With HSE06, we obtain for an O-site vacancy (V_O) in alpha-quartz germanium dioxide a metastable charge-state transition level (2+/+) referenced to the VBM of 3.19 eV, a metastable charge-state transition level (2+/+) under the CBM of 2.27 eV, a metastable charge-state transition level (+/0) referenced to the VBM of 1.81 eV and a metastable charge-state transition level (+/0) under the CBM of 3.66 eV.